GeSe [R-3m] was studied in r²SCAN + SOC (remark: The undoped crystal's own electrons and holes change the coefficient by 10 μV/K or more up to 10¹⁹ per cm³ at 300 K, up to 10²⁰ at 600 K and up to 10²⁰ at 900 K, and the second set's often at heavier doping and lower temperature too. Those values, of which some even have their sign reversed, hang on the gap, and on giving electrons and holes the same relaxation time. r2SCAN usually makes a gap too narrow. HSE06 gives these bands a gap of 0.19 eV), where its undoped conductivity over relaxation time (a, 300 K) equals 1.4 ×10¹⁸ per Ω m s, its undoped conductivity over relaxation time (a, 600 K) equals 5.6 ×10¹⁸ per Ω m s, its undoped conductivity over relaxation time (a, 900 K) equals 11 ×10¹⁸ per Ω m s, its undoped conductivity over relaxation time (c, 300 K) equals 1.2 ×10¹⁸ per Ω m s, its undoped conductivity over relaxation time (c, 600 K) equals 4.0 ×10¹⁸ per Ω m s and its undoped conductivity over relaxation time (c, 900 K) equals 6.9 ×10¹⁸ per Ω m s.